Task: estimate the DFT-r2SCAN result for HfSe2BrCl (P1) (remark: doubtful: it includes the strain energy of another functional's geometry).
Answer: formation energy from the elements -1.40 eV atom⁻¹

Q: What does DFT-r2SCAN give for Nb6Si (C2/m)?
A: The theoretical density is 7.97 g/cm3, the energy relative to competing phases is 63 meV atom⁻¹, the cohesive energy is 6.40 eV atom⁻¹ and the electronic DOS g(EF) is 0.98 per eV per atom.

Task: estimate the r2SCAN+rVV10 result for Ta3Hg2Se6(100) surface (Pc).
Answer: γ_surf 0.20 J m-2

Task: estimate the DFT-r2SCAN result for Zn4Pt2Y3 (C2/m).
Answer: real permittivity ε′ at 633 nm -9.9 and ε2 at 633 nm 12

Q: What does DFT-HSE06 give for niobium(V) oxide (Nb2O5) (C2/m) (+2% strain applied along the [001] axis)?
A: The calculated band-gap energy is 4.03 eV.
When unstrained Nb2O5 (phase not stated) is measured, the band gap is 3.41 eV.

Q: What does DFT-HSE06 give for substitutional europium on the bismuth site in bismuth orthoborate (BiBO3) (P21/c)?
A: The transition level ε(0/-) measured from the VBM is 2.73 eV, the transition level ε(0/-) measured down from the CBM is 1.70 eV, the transition level ε(-/2-) measured from the VBM is 4.06 eV and the transition level ε(-/2-) measured down from the CBM is 0.37 eV.

Q: What does DFT-r2SCAN give for Sc3P2Se (I4/mmm)?
A: The D(EF) is 0.27 per eV per atom.

Q: What does DFT-HSE06 give for Sn2MnF6 (C2/c)?
A: The calculated band-gap energy is 4.11 eV.

Q: What does r2SCAN+rVV10 give for Cs2LiYbAt6 (Fm-3m)?
A: The magnetization M is 0.00 μB per atom.

Task: estimate the r2SCAN + SOC result for ordered W0.5Mo0.5S2 (P-3m1) (remark: The undoped crystal's own electrons and holes change the coefficient by 10 μV/K or more up to 10¹⁸ per cm³ at 900 K, and the second set's often at heavier doping and lower temperature too. Those values hang on the gap, and on giving electrons and holes the same relaxation time. r2SCAN usually makes a gap too narrow. HSE06 gives these bands a gap of 1.33 eV).
Answer: undoped electrical conductivity over relaxation time along the a axis at 600 K 0.00095 ×10¹⁸ per Ω m s and undoped electrical conductivity over relaxation time along the a axis at 900 K 0.035 ×10¹⁸ per Ω m s

Task: estimate the DFT-r2SCAN result for Cu6La5 (Cmmm).
Answer: elastic stiffness constant C11 73.0 GPa, elastic stiffness constant C12 52.8 GPa, elastic stiffness constant C13 36.4 GPa, elastic stiffness constant C22 58.5 GPa, elastic stiffness constant C23 40.1 GPa and elastic stiffness constant C33 64.7 GPa

Q: What does r2SCAN+U and HSE06 give for Ni3Ti3Te2O16 (Cm) (remark: signs depend on the cell's orientation)?
A: The piezoelectric charge coefficient d31 is 2.5 pC/N, the piezoelectric charge coefficient d32 is -0.2 pC/N, the piezoelectric charge coefficient d33 is 0.3 pC/N and the piezoelectric charge coefficient d35 is 4.4 pC/N.

Q: What does DFT-PBEsol give for PdRuSi2 (Pmc21)?
A: The formation energy from the elements is -0.68 eV atom⁻¹.

Task: estimate the r2SCAN+rVV10 result for Cmc21 Mg2PN3(100) on Pm-3m SrMnO3(111).
Answer: separation work 1.18 J m-2, d_min (film–substrate) 1.92 Å and interface dipole Δ -0.547 eV

Task: estimate the r2SCAN+rVV10 result for Rb2NpSbTe4 (P2/m).
Answer: hole effective mass at 11° from the normal to the ab plane 5.6 m_e, hole mass along the b-axis 9.2 m_e and mh at 11° to [100] 17 m_e

Q: What does r2SCAN+U shifted to the HSE06 gap give for cobalt ultraphosphate (CoP4O11) (P21/c)?
A: The refractive index along the b axis at 589 nm is 1.57, the principal refractive index at 589 nm (axis nearly normal to the ab plane) is 1.59 and the n (λ = 589 nm, E at 7° to a) is 1.61.